DFT results

At the hybrid DFT (HSE06) level, monoclinic Zn5MgSTe3Se2 (Pm, No. 6) shows a volume of the unit cell of 311.5 Å³ and a number of formula units Z of 1.
At the DFT (PBEsol) level, P3-type CoNaO2 shows a volume of the unit cell (hexagonal axes) of 112.9 Å³, a number of formula units Z of 3 and a volume per atom of 9.405 Å³.
At the r2SCAN+rVV10 level, triclinic MgSiTe3 (P-1, No. 2) shows a volume of the unit cell of 289.7 Å³ and a number of atoms in the cell of 10.
At the PET-MAD-S 1.6 (machine-learned potential) level, cubic WZr3 (Pm-3n, No. 223) shows a volume of the unit cell of 168.3 Å³ and a number of formula units Z of 2.
At the DFT (PBEsol) level, orthorhombic Mn6MoTi5 (Immm, No. 71) shows a volume of the unit cell of 304.7 Å³, a number of formula units Z of 2 and a volume per atom of 12.69 Å³.
According to DFT (r2SCAN), monoclinic Mo2Fe2MgO8Cl2 (C2/m, No. 12) has a volume of the unit cell (Z = 2) of 491.4 Å³.
According to PET-MAD-S 1.6 (machine-learned potential), trigonal Hg4Cd2S3Te3 (P3m1, No. 156) has a volume of the unit cell of 363.8 Å³, a number of formula units Z of 1 and a volume per atom of 30.32 Å³.
At the PBE+D3 level, rhombohedral KBO2 (R-3c, No. 167) shows a volume of the unit cell (hexagonal axes) of 1029 Å³, a number of atoms in the cell of 72 and a volume per atom of 14.29 Å³.